Computed values

PBEsol gives CrNi5P [P4/mmm] a DOS near EF (about ±0.2 eV) of 0.932 states/eV per atom, a spin polarization near the Fermi level of 75.04 %, a maximum spin magnetic moment on a single atom of 2.347 Bohr magnetons and an orbital magnetic moment of the most magnetic element of 0.008 Bohr magnetons.

r²SCAN+U gives RhGaCoO4 [No. 91] (300 K) an a-axis κph within one 100 nm crystallite of 11 W/(m K), a single-grain lattice thermal conductivity κl (b axis, 100 nm grain) of 11 W/(m K) and a lattice thermal conductivity κL of an individual 100 nm crystallite along the c axis of 12 W/(m K).

r²SCAN+rVV10 gives InZn2AgTe4 [No. 121] (300 K) a median mean free path Λ of thermal energy carriers of 95 nm, a median group velocity of heat-carrying phonons of 1.6 km s⁻¹ and a median relaxation time of heat-carrying phonons of 61 ps.

MACE-MPA-0 (machine-learned potential) predicts that Ba4SiGeS4Se4 [No. 6] (ε_[010] = -0.75%, uniaxial) has a cell volume per atom of 30.4 Å^3/atom.

r²SCAN+rVV10 gives MgTlBr3 [No. 62] a ΔEf of -1.42 eV/atom.

PBE0 predicts that CaZn2 [Imma] has a ΔEf of -0.26 eV/atom. In the lab, it shows a formation enthalpy of -22.5 kcal/mol (298 K).

HSE06 predicts that Al2GaBiS6 [No. 15] has a calculated E_gap of 2.93 eV.

r²SCAN with HSE06 band edges gives antisite phosphorus on the indium sublattice in chalcopyrite GaInP2 (growth conditions giving the lowest defect formation energy) a midgap formation energy of 1.92 eV.

r²SCAN+D3(BJ)-ATM gives Al5N2As3 [I-4m2] a calculated E_gap of 1.60 eV.

r²SCAN+rVV10 predicts that LuZnPO [R-3m] has a modulus of rigidity (G) of 65 GPa and an E-modulus of 164 GPa.

r²SCAN0 gives WLiRbO4 [No. 82] (ε_[001] = -1.2%, uniaxial) a calculated minimum direct band gap of 7.615 eV, a strain energy per atom of 0.201 meV/atom and an applied uniaxial stress (σ > 0 for tension) of -0.305 GPa.

r²SCAN+rVV10 gives Au2Se [No. 129] a ρ of 10.91 g/cm³, a cohesive energy per atom of 3.40 eV/atom and a D(EF) of 0.004 per eV per atom.

PBEsol+DMFT at 600 K with a fixed double counting predicts that SnCoY [No. 62] has a smaller of the magnetic-ion shares of the valence and conduction band edge states in DMFT, taken as 0 when no gap exists or a wide band sets it of 0.00 %.

HSEsol predicts that Tl3ZnAsSe4 [No. 1] ((001) plane strained biaxially by -0.5%) has a calculated minimum direct band gap of 0.665 eV.

r²SCAN+rVV10 gives rock salt yttrium monotelluride [No. 225] a ΔEf of -1.54 eV/atom.

r²SCAN+SOC gives electrons in Zn3TeSe2 [Cc] a (PF/τ)_max (300 K) of 1.4 ×10¹⁰ W/(m K² s), a (PF/τ)_max (600 K) of 3.8 ×10¹⁰ W/(m K² s) and a (PF/τ)_max (900 K) of 6.8 ×10¹⁰ W/(m K² s).